Computed values

BLYP predicts that orthorhombic Pb5SSe4 in Immm has a cell volume of 639.3 Å³ and a number of formula units Z of 2.
r²SCAN predicts that orthorhombic NaGaS in Cmcm has a volume of the conventional unit cell (Z = 4) of 249.5 Å³ and a volume per atom of 20.79 Å³.
r2SCAN+rVV10 gives tetragonal PbBI5 in P4/n a unit cell volume of 551.9 Å³, a number of atoms in the cell of 14 and a volume per atom of 39.42 Å³.
rVV10+SOC gives monoclinic Cd3Sc3P3SeS2 in Cm a conventional cell volume (24 atoms) of 638.7 Å³.